Computed values

We ran DFT-r2SCAN on Y₄RuIn [No. 216] and found that its volume is 26 Å³ per atom.
We ran r2SCAN+rVV10 with HSE06 band edges on CoSb₃(110) grown on RbHgF₃(110) and found that its valence offset (film less substrate) is 1.78 eV and its conduction offset (film less substrate) is 0.351 eV.
We ran r2SCAN+rVV10 on Cmcm ZrSi2(010) on I4/mcm TlInTe2(110), fit 2 (remark: this method failed a lab check: work of separation) and found that its work of separation is 0.985 J/m².
When CaAgZn11 [C2/m] is calculated with DFT-r2SCAN, the volume is 16 Å³ per atom.
When MgCN₂ (magnesium cyanamide) [No. 166] is calculated with DFT-r2SCAN, the density is 2.47 g/cm³, the energy above competing phases is -317 meV/atom and the cohesive energy is 5.48 eV/atom.
We ran DFT-r2SCAN on CuZn₂MnSe₄ [No. 121] and found that its plasma frequency is 2.37 eV, its rms Fermi velocity is 3.70 ×10⁵ m/s, its resistivity times mean free path is 35.8 ×10⁻¹⁶ Ω m², its lowest plasma frequency is 1.90 eV, its highest plasma frequency is 2.58 eV and its resistivity times mean free path along best axis is 30.8 ×10⁻¹⁶ Ω m².
When InGa₃Ge₄O₁₄ [No. 166] is calculated with r2SCAN+D3(BJ), the mean electronic relative permittivity is 4.367 and the long-wavelength refractive index (mean over directions) is 2.090.
We ran DFT-r2SCAN on Y₂AuGe [No. 11] and found that its states at the Fermi level is 0.70 per eV per atom.
We ran r2SCAN+rVV10 on BaAg₂SnSe₂S₂ [No. 5] and found that its hole mass (at 16° from the normal to the ab plane) is 0.32 m_e, its hole mass (at 16° from a) is 0.41 m_e and its hole mass (along b) is 0.79 m_e.
When Ba₅Au₂ [No. 15] is calculated with DFT-r2SCAN, the plasma frequency is 1.53 eV, the rms Fermi velocity is 1.95 ×10⁵ m/s, the resistivity times mean free path is 44.7 ×10⁻¹⁶ Ω m², the lowest plasma frequency is 1.47 eV, the highest plasma frequency is 1.60 eV and the resistivity times mean free path along best axis is 41.0 ×10⁻¹⁶ Ω m².
When BaPd₄In₄ [No. 87] is calculated with DFT-r2SCAN, the reflectance (450 nm) is 48 %, the reflectance (550 nm) is 42 %, the reflectance (633 nm) is 56 % and the reflectance (650 nm) is 58 %.
We ran DFT-HSE06 on a Fe_Cu center in chalcopyrite copper aluminum disulfide (1 in every 8 substituted) and found that its computed widest gap near the Fermi level is 1.912 eV, its computed gap between filled and empty levels is 1.912 eV, its net spin moment of the cell is 3 μB and its largest spin moment on one atom is 2.735 μB. When undoped CuAlS2 (chalcopyrite, I-42d) is measured, the band gap is 3.5 eV (direct).